DFT results

r²SCAN gives a (101)-oriented Ba$_{3}$Fe$_{2}$O$_{5}$Te surface (No. 123) (outermost layer half a plane of BaTe, subsurface O, from the bulk band edges) a surface electron affinity of 2.98 eV.
In experiments on WSe2 (P63/mmc), the surface electron affinity is 4 eV (n-type). HSE gives a (0001)-oriented 3R-WSe$_{2}$ surface (outermost layer Se, subsurface W, from the bulk band edges) a surface electron affinity of 3.58 eV.
r²SCAN predicts that the (201) surface of In2GeS4 (C2/m) (ending in S over S and In, from the bulk band edges) has a surface electron affinity of 4.47 eV.
HSE06+D3 predicts that a 2D slab of Zr$_{3}$S$_{5}$Te (No. 157) (2 layers) has a surface electron affinity of 4.98 eV.